According to PBEsol, Ti4Ta4CN7 [Amm2] has a volume of the conventional unit cell (32 atoms) of 320.8 Å³.
According to r2SCAN, FeGa2Al [P42/m] has a volume of the conventional unit cell of 493.1 Å³ and a number of formula units Z of 8.
According to SevenNet-l3i5 (machine-learned potential), Sr3Nb2SnO9 [#164] has a volume of the conventional unit cell of 207.6 Å³ and a number of formula units Z of 1.
At the PET-OMat-S (machine-learned potential) level, Fe2CuAl3 [P4/mmm] shows a volume of the conventional unit cell of 73.44 Å³ and a number of formula units Z of 1.
At the PBE level, SmCuTeSe [P21/c] shows a volume of the conventional unit cell (Z = 4) of 384.0 Å³.
According to MACE-MPA-0 (machine-learned potential), Sn4Ge3Si3 [Imm2] has a volume of the conventional unit cell of 534.3 Å³ and a number of formula units Z of 2.
According to r²SCAN+rVV10, galena (PbS) [Fm-3m] has a volume of the conventional unit cell of 209.8 Å³ and a number of atoms in the cell of 8.
At the WC level, BaCa2Mg [#99] shows a volume of the conventional unit cell of 153.0 Å³ and a number of formula units Z of 1.
According to r²SCAN+rVV10, Na5I4Br [#139] has a volume of the conventional unit cell (20 atoms) of 628.0 Å³.
According to MS2, Na2AuH5 [#107] has a volume of the conventional unit cell (Z = 2) of 197.5 Å³ and a volume per atom of 12.34 Å³.
According to PET-OMAD-S (machine-learned potential), TaSiC2 [#6] has a volume of the conventional unit cell (20 atoms) of 243.6 Å³.
According to r2SCAN, MgBe2Nb2S6 [#6] has a volume of the conventional unit cell (Z = 2) of 369.6 Å³.
According to r2SCAN, Mg2Ti3Pd17Au6 [#123] has a volume of the conventional unit cell of 432.9 Å³ and a number of formula units Z of 1.
At the r²SCAN+rVV10 level, CsCrTe2 [#160] shows a volume of the conventional unit cell (hexagonal axes) of 385.7 Å³ and a number of formula units Z of 3.
According to PBEsol, MgScCu [Cmcm] has a volume of the conventional unit cell of 213.2 Å³ and a number of atoms in the cell of 12.
At the r2SCAN level, Ti3Ni3PtBi4 [Cm] shows a volume of the conventional unit cell of 449.8 Å³ and a number of atoms in the cell of 22.